DFT results

r2SCAN+rVV10 gives Cs2Mo2O7 (C2/m) an electron mass 14° off the ab-plane normal of 3.3 mₑ, an electron effective mass along a direction 14° from [100] of 5.2 mₑ and an electron mass parallel to the b-axis of 6.8 mₑ.

r2SCAN+rVV10 predicts that C10H12CoNO7P (P-1) has an electron effective mass along a direction 7° from [100] of 2.3 mₑ and a m_e* at 10° from the (010) plane normal of 5.7 mₑ.

r2SCAN+rVV10 predicts that ClCuF4 (P2/c) has an effective electron mass at 14° to the c direction of 21 mₑ and an electron mass parallel to the b-axis of 33 mₑ.

r2SCAN predicts that AgAlS2 (R3m) has an electron effective mass in the ab plane of 0.31 mₑ and an electron effective mass m_e* along the c direction of 0.17 mₑ.

r2SCAN gives F5GdPb (C2/c) a m_e* at 13° from [10−1] of 0.71 mₑ, a m_e* at 22° from the (100) plane normal of 0.97 mₑ and an electron mass parallel to the b-axis of 1.2 mₑ.

r2SCAN+rVV10 predicts that La2PuRb3Te6 (C2/m) has an electron mass parallel to the b-axis of 9.7 mₑ and an electron effective mass along a direction 2° from [100] of 37 mₑ.

r2SCAN gives CsF6Ga3O6Se2 (P63mc) an electron effective mass in the ab plane of 3.9 mₑ and an electron effective mass m_e* along the c direction of 7.5 mₑ.

r2SCAN+rVV10 gives Fr4K2BiSb (P-6m2) an electron effective mass in the ab plane of 0.14 mₑ and an electron effective mass m_e* along the c direction of 0.10 mₑ.

r2SCAN+rVV10 gives AsNSr3 (P21/m) an effective electron mass at 10° to the c direction of 0.25 mₑ, a m_e* at 10° from the (100) plane normal of 0.26 mₑ and an electron mass parallel to the b-axis of 0.32 mₑ.

r2SCAN predicts that Ag2FeGeS4 (I-4) has an electron effective mass in the ab plane of 3.9 mₑ and an electron effective mass m_e* along the c direction of 1.1 mₑ.

r2SCAN gives MnS2Se2TiV (Cm) an electron mass parallel to the b-axis of 0.66 mₑ, an electron effective mass along a direction 3° from [100] of 4.2 mₑ and an electron mass 3° off the ab-plane normal of 20 mₑ.

r2SCAN predicts that Ag3NbS4 (Pmn21) has an electron effective mass m_e* along the c direction of 1.2 mₑ, an electron mass parallel to the b-axis of 1.9 mₑ and an electron effective mass along [100] of 4.2 mₑ.

r2SCAN+U+rVV10 predicts that CaCl5MnTl (C2/c) has an electron mass 16° off the ab-plane normal of 0.89 mₑ, an electron effective mass along a direction 16° from [100] of 1.7 mₑ and an electron mass parallel to the b-axis of 5.5 mₑ.

r2SCAN gives BiHfO6Zr (Cmm2) an electron effective mass along [100] of 0.64 mₑ, an electron mass parallel to the b-axis of 1.0 mₑ and an electron effective mass m_e* along the c direction of 3.6 mₑ.

r2SCAN+rVV10 gives C5H13NO7 (P21) an effective electron mass at 4° to the c direction of 3.6 mₑ, an electron mass parallel to the b-axis of 5.5 mₑ and a m_e* at 4° from the (100) plane normal of 12 mₑ.

r2SCAN+rVV10 predicts that C12H8CdN2O4S (P-421m) has an electron effective mass in the ab plane of 23 mₑ and an electron effective mass m_e* along the c direction of 12 mₑ.

r2SCAN+rVV10 gives C8H4CuN2O4 (Pnma) an electron effective mass m_e* along the c direction of 42 mₑ.

r2SCAN+rVV10 predicts that AtO5V (Cc) has an electron effective mass m_e* along the c direction of 0.35 mₑ and an electron mass parallel to the b-axis of 0.95 mₑ.

r2SCAN+rVV10 gives C12H10O4PbS2 (C2/c) an electron effective mass along [101] of 2.1 mₑ, an electron mass parallel to the b-axis of 4.0 mₑ and a m_e* at 9° from [10−1] of 21 mₑ.

r2SCAN+rVV10 gives AuBr6Tl (P-1) a m_e* at 5° from [01−1] of 0.41 mₑ, a m_e* at 7° from [111] of 1.5 mₑ and a m_e* at 22° from the (100) plane normal of 9.0 mₑ.

r2SCAN+rVV10 predicts that C16H38Br2N2O2 (P-1) has a m_e* at 25° from [1−10] of 0.72 mₑ, a m_e* at 4° from [10−1] of 1.4 mₑ and a m_e* at 6° from [111] of 2.2 mₑ.

r2SCAN predicts that Ba3Ca3Cr2N8 (P212121) has an electron effective mass along [100] of 0.99 mₑ, an electron mass parallel to the b-axis of 1.8 mₑ and an electron effective mass m_e* along the c direction of 7.5 mₑ.

r2SCAN+rVV10 predicts that TlHfS2Cl (P21/m) has an electron mass parallel to the b-axis of 0.32 mₑ and an electron effective mass along a direction 3° from [100] of 6.5 mₑ.

r2SCAN predicts that CaLaNS (R3m) has an electron effective mass in the ab plane of 0.66 mₑ and an electron effective mass m_e* along the c direction of 0.59 mₑ.